| compound | system | theory | self-trapping energy EST [eV] | energy level above the valence band maximum [eV] | energy cost of the lattice distortion [eV] |
|---|---|---|---|---|---|
| α-YSF | hole self-trapping | DFT-r2SCAN | 0.07 | 0.71 | 0.64 |